Li4Ca3Sn2N6 [C2/m]; r²SCAN; mean Bader charge (Li) 0.86 e; mean Bader charge (Ca) 1.48 e; mean Bader charge (Sn) 1.73 e; mean Bader charge (N) -1.89 e
Ni3Pd2Pt3 [Pmmm]; r²SCAN; mean Bader charge (Ni) 0.40 e; mean Bader charge (Pd) -0.06 e; mean Bader charge (Pt) -0.36 e
MnSnTeO6 [P321]; r²SCAN+U; mean Bader charge (Mn) 1.62 e; mean Bader charge (Sn) 2.60 e; mean Bader charge (Te) 3.44 e; mean Bader charge (O) -1.28 e
Ba3Mg2Bi4 [C2/m]; r²SCAN+rVV10; mean Bader charge (Ba) 1.26 e; mean Bader charge (Mg) 1.45 e; mean Bader charge (Bi) -1.67 e
LaCr3Ti4O12 [Im-3]; r²SCAN+U; mean Bader charge (La) 2.12 e; mean Bader charge (Cr) 1.49 e; mean Bader charge (Ti) 2.31 e; mean Bader charge (O) -1.32 e
Mg2RhIrSn4 [Amm2]; r²SCAN; mean Bader charge (Mg) 1.57 e; mean Bader charge (Rh) -1.54 e; mean Bader charge (Ir) -1.94 e; mean Bader charge (Sn) 0.08 e
Sr2Pd4SnGe3 [P-4m2]; r²SCAN; mean Bader charge (Sr) 1.42 e; mean Bader charge (Pd) -0.73 e; mean Bader charge (Sn) 0.28 e; mean Bader charge (Ge) -0.07 e
TaFeNiIr [Pmmm]; r²SCAN; mean Bader charge (Ta) 1.41 e; mean Bader charge (Fe) 0.17 e; mean Bader charge (Ni) -0.31 e; mean Bader charge (Ir) -1.26 e
YRhAs [P2_1/m]; r²SCAN; mean Bader charge (Y) 1.68 e; mean Bader charge (Rh) -0.69 e; mean Bader charge (As) -0.99 e
Y4SbAsS2 [P2/m]; r²SCAN; mean Bader charge (Y) 1.76 e; mean Bader charge (Sb) -1.79 e; mean Bader charge (As) -1.95 e; mean Bader charge (S) -1.65 e
MgAu5Zn4 [P4/mmm]; r²SCAN; mean Bader charge (Mg) 1.63 e; mean Bader charge (Au) -0.82 e; mean Bader charge (Zn) 0.62 e
Ca2AgSn5 [I-42m]; r²SCAN; mean Bader charge (Ca) 1.35 e; mean Bader charge (Ag) -0.46 e; mean Bader charge (Sn) -0.45 e